Simulation summary

Within r2SCAN+rVV10 shifted to the HSE06 gap, Na3LaSc2Se6 (C2/m, #12) is found to have a long-wavelength index of refraction of 2.44, an optical dielectric constant of 5.97, a refractive index at a wavelength of 589 nm of 2.65, a double refraction at long wavelengths of 0.165, an optical birefringence at 589 nm of 0.240 and a direct absorption edge (α = 1 μm⁻¹) of 3.14 eV.
C14H20Cl2N4O4 (P-1, #2) was studied in r2SCAN+rVV10, where its dE_g/dP equals -62.3 meV/GPa, its theoretical band-gap deformation potential dE_g/d ln V equals 0.74 eV, its theoretical slope of the minimum direct gap vs. ln(V/V_0) equals 0.88 eV and its hydrostatic bulk modulus equals 11.9 GPa.